Crystal & Space group & System & Functional & Remark & Volume [Å³/atom] \\
\hline
O8 Tc2 Y1 & #164 & - & r²SCAN+rVV10 & - & 14.9 \\
Ge5 S1 Se2 Te2 & #160 & - & r²SCAN & doubtful: it relaxed to a cell whose proportions differ from the given one's by over 8% & 24.9 \\
Pt1 S6 Sn1 Ti1 & #163 & - & rev-vdW-DF2 & - & 20.9 \\
In2 S3 Sb2 Se3 & #160 & ε$_{biax}$ = +2% in the (0001) plane & HSE06+D3(BJ) & - & 24.0 \\
Al1 C1 N2 Ti4 & #187 & - & GFN1-xTB (tight binding) & - & 10.7 \\
Cu1 Sc1 Sn1 & #186 & - & r²SCAN & - & 19.1 \\
Mg4 Pt4 Si3 & #15 & - & r²SCAN & - & 16.8 \\
Ag1 Ir1 La2 & #123 & - & MACE-MPA-0 (machine-learned potential) & - & 25.0 \\
LiCaAs & P-6m2 & - & GGA-PBEsol & - & 21.0 \\
TiRhAg2 & I4/mmm & - & HSE & - & 15.6 \\
Cu4 Ga1 Zr1 & #216 & - & r²SCAN & - & 13.7 \\
Ge3 Ti2 Zn1 & #38 & ε$_{biax}$ = -2% in the (100) plane & r²SCAN & - & 15.3 \\
P1 Se1 Y1 Zn1 & #166 & - & HSE06+D3 & - & 23.2 \\
S1 Sc4 Zr1 & #15 & - & r²SCAN & - & 23.1 \\
Ag4 Al2 Ba1 Sr1 & #38 & SL with (m, n) = (1, 1) & PET-OMat-S (machine-learned potential) & - & 25.6 \\
Cl1 F1 H4 K6 & #12 & - & HSE & - & 23.9 \\